CsCo2P2 (cesium cobalt phosphide) (I4/mmm), +1.6% uniaxial strain along [001], other dimensions held | GGA-PBEsol (remark: without LO-TO splitting) | highest Γ-point phonon frequency: 397 cm⁻¹
CaPd2Au3 intermetallic (P6/mmm) | r²SCAN | interband part of Im ε(ω) at a photon energy of 3 eV: 11 | interband part of Im ε(ω) at a photon energy of 5 eV: 4.2
Pt6Cu5P (C2/m) | r²SCAN | DOS at the Fermi level: 0.36 per eV per atom
LaYO4 (lanthanum yttrium oxide) (P1), +3% biaxial strain in the (010) plane | HSE | V/N: 14.7 Å³ per atom
Rh6Ir2Pt intermetallic (C2/m) | r²SCAN | bulk modulus B0: 302 GPa
SnPtSSe3 (Pm) | rVV10 | V/N: 23.4 Å³ per atom
BaZnBe2(BO3)2F2 (P-3), at 600 K | r²SCAN | ω at 50% κph accumulation (100 nm grains): 120 cm⁻¹ | ω at 90% κph accumulation (100 nm grains): 685 cm⁻¹
Zn2TeSe (Cm) | r2SCAN+rVV10 and r2SCAN | frequency of the most intense Raman mode: 143 cm⁻¹ | integrated intensity of the strongest Raman line as a percentage of the total: 15 | scattering efficiency of the strongest Raman-active phonon: 55 ×10⁻⁹ per cm per sr | combined scattering efficiency of all Raman-active modes: 370 ×10⁻⁹ per cm per sr | average electronic contribution to the dielectric constant: 7.19
Zr2Pd9In (I4mm) | r²SCAN | average Bader volume per Zr atom: 12.4 Å^3 | average Bader volume per Pd atom: 16.9 Å^3 | average Bader volume per In atom: 15.1 Å^3
NaCe3Br8 (sodium cerium bromide) (R-3m) | r2SCAN+U | net spin moment: 0.42 μB per atom
Na3In3RuO8 (sodium indium ruthenium oxide) (R-3m) | r²SCAN | basal-plane hole effective mass: 3.2 m_e | m*h,∥c: 12 m_e
Tb4Ni10Ga21 intermetallic (C2/m) | r²SCAN | partial DOS of Tb 5d states at EF per eV and Tb atom: 0.39 | partial DOS of Ni 3d states at EF per eV and Ni atom: 0.33 | partial DOS of Ga 4s states at EF per eV and Ga atom: 0.038 | partial DOS of Ga 4p states at EF per eV and Ga atom: 0.18
Lu3Si5N9O (Pbcm) | HSE | computed Eg^dir: 4.506 eV
Sr2PbF6 (strontium lead fluoride) (Immm) | r²SCAN | one-dimensional rms displacement of Sr atoms at 298 K: 0.085 Å | one-dimensional rms displacement of Pb atoms at 298 K: 0.091 Å | one-dimensional rms displacement of F atoms at 298 K: 0.109 Å
Zn3CoS4 (zinc cobalt sulfide) (P-43m), (210)-oriented surface | r²SCAN | surface formation energy: 0.77 J/m2
Pd8Cu2Se (palladium copper selenide) (Immm) | r²SCAN | abs. cross section per particle volume (small sphere in water, 400–700 nm): 18 μm²/μm³ | abs. cross section per particle volume (small sphere in water, 700–1350 nm): 4.3 μm²/μm³